Calculated properties

SrRu2GeAs (space group I4mm)
functional: PET-OMat-S (machine-learned potential)
E_f: -0.57 eV per atom

barium yttrium fluoride (BaY3F11) (space group P-1)
functional: r2SCAN
mean Bader charge on barium atoms: 1.74 e
mean Bader charge on yttrium atoms: 2.42 e
mean Bader charge on fluorine atoms: -0.82 e

BiTi2Ta(PO4)6 (space group R3)
functional: r²SCANh
volume: 13.6 Å³ per atom

HgSb2 (space group P-3m1)
functional: r²SCAN+rVV10
C11: 66.9 GPa
C12: 10.8 GPa
C13: 25.2 GPa
C33: 42.1 GPa
C44: 18.1 GPa
C14: -12.9 GPa

strontium calcium copper oxide (Sr3CaCu2O6) (space group Cm), calculated at 300 K
functional: r2SCAN
phonon frequency at 50% of cumulative κ_lat (grain size 100 nm): 89 cm^-1
phonon frequency at 90% of cumulative κ_lat (grain size 100 nm): 226 cm^-1

intermetallic CrRuIr2 (space group P4/mmm)
functional: r2SCAN
reflectivity at 450 nm: 68 %
reflectivity at 550 nm: 66 %
reflectivity at 633 nm: 63 %
reflectivity at 650 nm: 61 %

GeSi2O6 (space group C2/c), point defect H_{i}
functional: r²SCAN with HSE06 band edges
zero-phonon energy for hole capture at a centre of charge -1: 4.35 eV
Franck–Condon shift for hole capture at charge -1: 2.53 eV
emission peak energy for radiative hole capture in charge state -1: 1.81 eV
emission FWHM at 300 K for hole capture in charge state -1: 0.99 eV

Rb3S2F (space group R-3c)
functional: r²SCAN+rVV10
shear elastic modulus: 9 GPa
Young modulus: 24 GPa

intermetallic YCuPdIn (space group F-43m), same cell size and shape as YPtPdIn
functional: HSE06
lowest zone-centre optic mode frequency (negative when imaginary): 65.64 cm^-1

bismuth iridium oxide (Bi4IrO9) (space group R-3c)
functional: r2SCAN
shear elastic modulus: 29 GPa
Young modulus: 73 GPa

copper thiophosphate (space group P-43m)
functional: r2SCAN
bulk modulus K: 88 GPa

Fm-3m NaCl(100) on Fd-3m Si(100)
functional: r²SCAN+rVV10 with HSE06 band edges
hole barrier from NaCl into Si: -3.72 eV
electron barrier from Si into NaCl: 1.85 eV

Zn3Ga3Sn (space group P63/mmc)
functional: r2SCAN
mean atoms-in-molecules (AIM) basin volume for Zn: 16.1 Å3
mean atoms-in-molecules (AIM) basin volume for Ga: 18.8 Å3
mean atoms-in-molecules (AIM) basin volume for Sn: 24.6 Å3

Na2PbTeSe (space group Cmcm)
functional: r²SCAN+rVV10
CBM effective mass: 0.21 m_e

Mg2PN3(100) (Cmc2_1)/MgF2(101) (P4_2/mnm) interface
functional: r²SCAN+rVV10 with HSE06 band edges
hole barrier from Mg2PN3 into MgF2: 4.65 eV
electron barrier from MgF2 into Mg2PN3: 0.172 eV

AlB2-type VB2 (space group P6/mmm), +1.5% shear strain between [0001] and [1-100]
functional: PBEsol
lowest zone-centre optic mode frequency (negative when imaginary): 474.6 cm^-1

copper gallium bismuth selenide (CuGa3Bi2Se2) (space group P-4m2)
functional: LDA
density of states N(E) averaged over approximately E_F ± 0.2 eV: 0.160 states/eV per atom
polycrystalline shear modulus in the Voigt-Reuss-Hill approximation: 23.62 GPa
isotropic Young's modulus in the Voigt–Reuss–Hill (VRH) scheme: 62.30 GPa
elastic modulus C11: 93.53 GPa
elastic modulus C12: 35.26 GPa
elastic modulus C13: 46.46 GPa

lanthanum manganese titanium sulfide (La2MnTiS6) (space group P2_1/c)
functional: r2SCAN
mean force-constant self-term for La: 106 N/m
mean force-constant self-term for Mn: 72 N/m
mean force-constant self-term for Ti: 120 N/m
mean force-constant self-term for S: 102 N/m

Al3Te4 (space group R-3m)
functional: r²SCAN+rVV10
mean Bader charge on aluminum atoms: 1.68 e
mean Bader charge on tellurium atoms: -1.26 e

intermetallic MgZn2In (space group Amm2)
functional: r2SCAN
Drude plasma frequency: 8.07 eV
root-mean-square Fermi velocity: 13.1 ×10⁵ m/s
ρ_0 × λ: 10.3 ×10⁻¹⁶ Ω m²
minimum plasma energy ħω_p: 6.53 eV
highest plasma frequency ω_p in any direction: 9.30 eV
figure of merit ρλ along the optimal transport axis: 8.18 ×10⁻¹⁶ Ω m²

cuprite cuprous oxide (space group Pn-3m), Mn_{i} migration, +1 charge state, unpaired electrons: 4
functional: r2SCAN
remark: In r2SCAN a form with the displaced host atom further from the guest, or the host further rearranged, lies up to 0.3 eV below the lowest compact form
barrier to long-range migration in three dimensions: 0.59 eV

ruthenium rhodium zinc silicide (RuRhZnSi) (space group F-43m)
functional: r2SCAN
Ru 4d partial density of states at the Fermi level per eV per Ru atom: 0.46
Rh 4d partial density of states at the Fermi level per eV per Rh atom: 0.24
Zn 3d partial density of states at the Fermi level per eV per Zn atom: 0.018
Si 3p partial density of states at the Fermi level per eV per Si atom: 0.11

potassium silver hafnium sulfide (KAgHfS3) (space group P2_1/m)
functional: r2SCAN
occupied S 3p band centre relative to the VBM: -2.76 eV

intermetallic YRhGa3 (space group Pm-3m)
functional: r2SCAN
imaginary part of the dielectric constant due to interband transitions at 0.5 eV: 63
imaginary part of the dielectric constant due to interband transitions at 0.75 eV: 33
imaginary part of the dielectric constant due to interband transitions at 1 eV: 27
imaginary part of the dielectric constant due to interband transitions at 1.25 eV: 24
imaginary part of the dielectric constant due to interband transitions at 1.5 eV: 24
imaginary part of the dielectric constant due to interband transitions at 2 eV: 20